With HSE, we obtain for Sn3As4 (space group P-43m) a calculated electronic band gap of 1.03 eV.

Calculations on Ti5CuGa3 (space group P63/mcm) with GGA-PBEsol yield a magnetization M of 0.00 μB per atom.

With r²SCAN, we obtain for Y4CuSe2S (space group P2/m) a Re εr at 633 nm wavelength of -0.75 and a dielectric loss factor ε″ at 633 nm wavelength of 7.1.

Calculations on Sc4AuSiN (space group Cmcm) with r²SCAN yield a Vzz at the Si nucleus of -1.32 ×10²¹ V/m², a quadrupole asymmetry parameter for silicon of 0.17, a Vzz at the N nucleus of 2.32 ×10²¹ V/m², a quadrupole asymmetry parameter for nitrogen of 0.06, an abs(CQ) for N of 1.15 MHz and a highest N NQR frequency of 0.878 MHz.

Calculations on CdZnO2 (space group P21) with r²SCAN yield a bulk modulus B0 of 92 GPa.

With r²SCAN, we obtain for RhCu3Zn6 (space group P21/m) a calculated electronic band gap of 0.00 eV.

With r²SCAN, we obtain for ZnSc2S4 (space group Fd-3m) a zinc 3d occupation number per atom of 10, an occupied Zn 3d band centre relative to the VBM of -6.30 eV, a scandium 3d occupation number per atom of 1.6, a sulfur 3p occupation number per atom of 4.9 and an occupied S 3p band centre relative to the VBM of -2.23 eV.

Calculations on antisite Si on the Mg sublattice (SiMg) in ringwoodite (Mg2SiO4) with r2SCAN with HSE06 band edges yield an unpaired-electron count n_unp at a net charge of +2 of 0.00, an unpaired-electron count n_unp at a net charge of 0 of 0.00 and an unpaired-electron count n_unp at a net charge of -1 of 1.

Calculations on ordered Y2GeSe0.5S0.5 (space group P2/m) with HSE yield a calculated electronic band gap of 0.00 eV.

Calculations on ordered HgS0.4Se0.4Te0.2 (space group Imm2) with GGA-PBEsol yield a lowest zone-center optical phonon frequency (negative if imaginary) of 13.25 cm⁻¹, an average lattice thermal conductivity at 300 K of 0.557 W m-1 K-1 and an isotropic average of the lattice thermal conductivity tensor at 300 K in the absence of isotopic disorder of 0.558 W m-1 K-1.

With PET-OMat-S (machine-learned potential), we obtain for Ni3PtAu2Cu9 (space group Cm) a ΔHf of 0.07 eV atom⁻¹.

With r²SCAN, we obtain for VMoMnFeAl (space group R3m) an avg. Bader charge (V) of 0.61 e, an avg. Bader charge (Mo) of -0.58 e, an avg. Bader charge (Mn) of -0.26 e, an avg. Bader charge (Fe) of -0.61 e and an avg. Bader charge (Al) of 0.83 e.

Calculations on Lu2Mn2O7 (space group Fd-3m) (at 300 K) with r2SCAN+U yield an ω at 50% κph accumulation of 63 cm⁻¹ and an ω at 90% κph accumulation of 255 cm⁻¹.

Calculations on SrMg6In2 (space group P4/mmm) with r²SCAN yield a density of states within about 0.4 eV of the Fermi energy of 0.385 states/eV per atom.

Calculations on V2ZrN (space group Cmmm) with GGA-PBEsol yield a lowest zone-center optical phonon frequency (negative if imaginary) of 164.8 cm⁻¹.

With r²SCAN, we obtain for Ta2Ru3Ge2 (space group R3m) a tantalum 5d occupation number per atom of 3.7, an occupied Ta 5d band centre relative to the VBM of -3.06 eV, a ruthenium 4d occupation number per atom of 7.4, an occupied Ru 4d band centre relative to the VBM of -2.94 eV, a germanium 4s occupation number per atom of 1.3 and an occupied Ge 4s band centre relative to the VBM of -9.61 eV.